crystal  symmetry  system  method  result
4H-BaRuO3  P63/mmc  at 600 K  r2SCAN  lattice thermal conductivity (a) 1.8 W/(m K); lattice thermal conductivity (b) 1.8 W/(m K); lattice thermal conductivity (c) 1.5 W/(m K)
ZnCoAl4O8  F-43m  absolute temperature 300 K  r2SCAN+U  lattice thermal conductivity 29 W/(m K); isotopically pure lattice thermal conductivity 30 W/(m K); lattice thermal conductivity in 100 nm grains 15 W/(m K); lattice thermal diffusivity 9.8 mm²/s; isochoric heat capacity 2.97 MJ/(m³ K); heat capacity weighted anharmonic linewidth percent of frequency 0.77